{"compound": "tin dioxide (SnO₂)", "space_group": "#61", "method": "DFT (r2SCAN)", "theoretical direct gap Eg,dir [eV]": 2.026, "expt.": "SnO2 (P42/mnm): band gap 3.6 eV (n-type)"}
{"compound": "hafnium disulfide (HfS₂)", "space_group": "#61", "method": "DFT (r2SCAN)", "theoretical direct gap Eg,dir [eV]": 1.591}
{"compound": "davemaoite (calcium metasilicate)", "space_group": "#221", "system": "+2% uniaxial strain along [001]", "method": "DFT (r2SCAN)", "theoretical direct gap Eg,dir [eV]": 5.811}
{"compound": "InAl₃AsSb₃", "space_group": "#160", "method": "rMS-RPBEl", "remark": "doubtful: the gap is so narrow that the bands may be crossed or inverted", "theoretical direct gap Eg,dir [eV]": 0.137}